r2SCAN+rVV10 shifted to the HSE06 gap run on ScHCl2 in P6_3/mmc, no. 194 finished: direct absorption onset at α = 1 μm⁻¹ = 4.19 eV, theoretical absorption onset energy minus bandgap = 0.03 eV, direct absorption onset at α = 10 μm⁻¹ = 4.30 eV, linear absorption coefficient (direct transitions, 589 nm) = 0.00 per μm, η_max of an ideal 0.5 μm thick solar cell (direct transitions only) = 0.0 %
r2SCAN with HSE06 band edges run on Mg4TiN4 in P-1, no. 2, H interstitial (H_i) finished: trap level E_t − E_v (+/-) = 2.05 eV, trap depth E_c − E_t (+/-) = 0.74 eV
r²SCAN run on ZrAg2 in P6/mmm, no. 191 finished: E_f = -0.06 eV per atom
r2SCAN+U run on ScV2O6 in Cm, no. 8 finished: energy above hull (E_hull) = 54 meV atom⁻¹, calculated density = 3.99 g/cm^3
HSE run on Ba2LaRuO6 in R-3, no. 148, uniaxial ε_[1-100] = +1.6%, ε_⊥ = 0 finished: mean distance to the closest neighbouring atom = 2.164 Å, distance from oxygen to the closest atom in its first coordination shell = 1.954 Å, longest O–neighbour distance in the first coordination sphere = 1.962 Å
r2SCAN+rVV10 with HSE06 band edges run on BiS2 in C2/m, no. 12 (remark: only lower bounds) finished: n-type doping limit below the CBM = 0.48 eV
r2SCAN+U+rVV10 run on K4MnBr6 in R-3c, no. 167 finished: mean Bader charge on potassium atoms = 0.85 e, mean Bader charge on manganese atoms = 1.35 e, mean Bader charge on bromine atoms = -0.79 e
r²SCAN run on Ni2ZrIn in Pmma, no. 51 finished: R at λ = 450 nm = 52 %, R at λ = 550 nm = 55 %, R at λ = 633 nm = 59 %, R at λ = 650 nm = 60 %
r2SCAN+U run on LaFeTeO6 in P-31c finished: zz component of the Te electric-field-gradient tensor in its principal axis system = 1.33 ×10²¹ V/m², Te-site field-gradient asymmetry parameter = 0.00, zz component of the O electric-field-gradient tensor in its principal axis system = 9.52 ×10²¹ V/m², O-site field-gradient asymmetry parameter = 0.45, size of the O NMR quadrupolar coupling C_Q = 5.89 MHz, maximum oxygen nuclear quadrupole resonance (NQR) frequency = 1.70 MHz
r²SCAN run on TmTi2Ga4 in I4/mmm, no. 139 finished: intraband plasma frequency = 2.77 eV, r.m.s. Fermi speed = 3.18 ×10⁵ m/s, interconnect figure of merit ρλ = 21.6 ×10⁻¹⁶ Ω m², ħω_p,min = 2.67 eV, maximum plasma frequency = 2.98 eV, electrical resistivity times electron mean free path (ρ·λ) for transport along the best axis = 20.0 ×10⁻¹⁶ Ω m²
r²SCAN run on SrRh2SnSb in P4/nmm, 121Sb Mössbauer spectrum finished: Sb IS vs. InSb = 1.78 mm/s, nuclear quadrupole coupling constant of antimony = 2.24 mm/s, zz component of the Sb electric-field-gradient tensor in its principal axis system = -5.10 ×10²¹ V/m², Sb-site field-gradient asymmetry parameter = 0.00
HSE06 + spin-orbit coupling run on Ba3MgGe2 in Ibam, no. 72, free holes finished: Seebeck coefficient S at T = 600 K and doping concentration 1e+18 cm⁻³ = 175 uV/K, Seebeck coefficient S at T = 600 K and doping concentration 1e+19 cm⁻³ = 472 uV/K, Seebeck coefficient S at T = 600 K and doping concentration 1e+20 cm⁻³ = 293 uV/K, Seebeck coefficient S at T = 600 K and doping concentration 1e+21 cm⁻³ = 111 uV/K
r²SCAN run on Sc2RhIn8 in P4/mmm finished: wavelength of the dip in R(λ) = 400 nm, reflectance at the local minimum of the reflection spectrum = 55 %
r²SCAN run on Ba2S in P4/nmm finished: shear modulus of elasticity = 14 GPa, elastic modulus (E) = 34 GPa
r²SCAN run on NaGaSiO4 in P6_3, no. 173 finished: largest thickness-shear coupling k² = 2.1 %, largest thin-film piezoelectric coefficient e_31,f = 0.19 C m⁻², largest piezoelectric energy harvesting (PEH) figure of merit = 0.64 GPa
HSE run on BaW2TeO9 in P2_1, no. 4, antisite Te on the Ba sublattice (Te_Ba) finished: trap level E_t − E_v (4+/2+) = 0.77 eV, trap depth E_c − E_t (4+/2+) = 3.84 eV, trap level E_t − E_v (2+/+) = 2.75 eV, trap depth E_c − E_t (2+/+) = 1.86 eV, trap level E_t − E_v (+/0) = 3.14 eV, trap depth E_c − E_t (+/0) = 1.47 eV
r2SCAN + spin-orbit coupling run on ZnBeTe2 in I-42d, no. 122, free holes finished: Seebeck coefficient S at room temperature and doping concentration 1e+18 cm⁻³ = 448 uV/K, Seebeck coefficient S at room temperature and doping concentration 1e+19 cm⁻³ = 254 uV/K, Seebeck coefficient S at room temperature and doping concentration 1e+20 cm⁻³ = 95 uV/K, Seebeck coefficient S at room temperature and doping concentration 1e+21 cm⁻³ = 29 uV/K
optB86b-vdW run on SbGa3P3As in R3m, no. 160 finished: DOS within ~0.2 eV of E_F = 0.358 states/eV per atom
GAM run on In3AlAs2Sb2 in Pmm2, no. 25 (remark: without LO-TO splitting) finished: maximum zone-center phonon frequency (no LO-TO splitting) = 298 cm^-1
r²SCAN run on Pd6Ga2Al in P4_2/mnm, no. 136 finished: theoretical energy gap = 0.00 eV
vdW-DF run on Lu2Ir2O7 in Fd-3m, P substituting for O (next to 4 Lu), 1 in 28 finished: DOS within ~0.4 eV of E_F = 0.449 states/eV per atom
r²SCAN run on NiCu3 in P2/m, no. 10 finished: mean Bader charge on nickel atoms = -0.07 e, mean Bader charge on copper atoms = 0.02 e
r2SCAN with HSE06 band edges run on La3BO3N2 in Pnma, no. 62, La-site vacancy (V_La), 4c site at fractional coordinates (0.13, 0.25, 0.73), growth optimized for forming this defect finished: E_form (E_F at midgap) = 6.03 eV
r²SCAN run on Ni4Pt5Ag in P4/mmm, no. 123 finished: Ni 3d partial density of states at the Fermi level per eV per Ni atom = 1.18, Pt 5d partial density of states at the Fermi level per eV per Pt atom = 0.52, Ag 4d partial density of states at the Fermi level per eV per Ag atom = 0.093
the study of adsorption in HSE06+D4 (starting from r2SCAN's structures) run on tetragonal BaTiO3 in P4mm, (210) surface finished: oxygen adsorption energy E_ads at the HSE06-D4 level = 2.79 eV
r²SCAN run on CaSc4In5 in P4/mmm, no. 123 finished: bare Drude plasma energy = 3.14 eV, smallest principal Drude plasma energy ħω_p = 2.32 eV, ħω of the lowest plasmon = 12.37 eV, −ε′/ε″ (633 nm) = 0.10, fraction of incident sunlight absorbed by an opaque specimen = 42 %, luminous transmittance of a 10 nm thick film = 23 %
r²SCAN run on SrMgAu2Al2 in P-3m1, no. 164 finished: real permittivity ε′ at 633 nm = -4.1, optical dielectric constant (imaginary part, 633 nm) = 21
r²SCAN run on Cu3VSe2S2 in Cmm2, no. 35, 600 K finished: lattice thermal conductivity κ_L in the a direction = 3.8 W/m·K, lattice thermal conductivity along the b axis = 3.7 W/m·K, κ_L along c = 3.6 W/m·K
r2SCAN + spin-orbit coupling run on Sr4PtO6 in R-3c, no. 167, conduction electrons finished: Seebeck coefficient S at T = 900 K and doping concentration 1e+18 cm⁻³ = -833 uV/K, Seebeck coefficient S at T = 900 K and doping concentration 1e+19 cm⁻³ = -634 uV/K, Seebeck coefficient S at T = 900 K and doping concentration 1e+20 cm⁻³ = -436 uV/K, Seebeck coefficient S at T = 900 K and doping concentration 1e+21 cm⁻³ = -236 uV/K
HSE run on YPd2Zn4 in P4_2/mnm, no. 136, (100) surface plane, 7.3 Å thick layer finished: theoretical energy gap = 0.00 eV
r²SCAN run on Y2MgHf in P4/mmm finished: net magnetic moment μ = 0.00 μ_B/atom
r²SCAN run on Y3PdAg in P-1, no. 2 finished: intraband plasma frequency = 2.33 eV, r.m.s. Fermi speed = 2.50 ×10⁵ m/s, interconnect figure of merit ρλ = 24.2 ×10⁻¹⁶ Ω m², ħω_p,min = 2.07 eV, maximum plasma frequency = 2.59 eV, electrical resistivity times electron mean free path (ρ·λ) for transport along the best axis = 20.4 ×10⁻¹⁶ Ω m²